First-principles data

compound; symmetry; case; method; remark; net moment [μB per atom]; measured
full-Heusler Co2FeAl; -; +1.5% [111] uniaxial strain; r²SCAN; -; 1.25; unstrained Co2FeAl (Fm-3m): saturation moment per atom 1.38 μB (at 4.2 or 5 K)
FeNiAl2; P4/mmm; -; r²SCAN; -; 0.00; -
Ca3Fe2O5Cl2; I4/mmm; -; r2SCAN+U+rVV10; -; 0.00; -
Sb2SiTe4; R-3m; -; r2SCAN+D4; -; 0.00; -
Fe9Al2Pt; P-3m1; -; HSE; -; 2.18; -
Co3NiCu2; P-6m2; -; GGA-PBEsol; -; 0.80; -
La4CBiTe; Cmcm; -; r2SCAN+rVV10; -; 0.00; -
CsFeIrO6; P312; -; r2SCAN+U; -; 0.00; -
KCu2OsBr8; P-1; -; r2SCAN+rVV10; -; 0.00; -
Ir7Ni; Fm-3m; -; LDA; doubtful: the smearing may have much effect on the result; 0.13; -
FeIr3Ga2; P4/mmm; -; HLE17; -; 0.70; -
Cu4W3MoO16; P1; -; r2SCAN+U; -; 0.00; -
MnFeSi4; P4/mmm; -; r²SCAN; -; 0.15; -
MnAl; Pmma; -; r²SCAN; -; 0.00; -
BaNiIO6; P312; -; r²SCAN; -; 0.11; -
MnTiF6; Fm-3m; -; r²SCAN; -; 0.62; -
MnRhZn2; P4/mmm; -; LDA; -; 0.96; -
BaNiF4; Cmc2_1; -; r2SCAN+U; in its own antiferromagnetic order; 0.00; -
Co3Cu3Al2; Amm2; +1.5% biaxial strain in the (001) plane; GGA-PBEsol; doubtful; 0.29; -
Mg8Ti2CO9; R-3m; -; r²SCAN; -; 0.00; -
BaMn2C2; I4/mmm; -; r²SCAN; -; 0.00; -
Cs2AgMnSe4; Fddd; -; r2SCAN+rVV10; -; 0.25; -
orthorhombic perovskite CaCoO3; -; -; r2SCAN+U; -; 0.00; -
U2BiN2; I4/mmm; biaxially strained by +1.6% in the (001) plane; WC; -; 0.60; -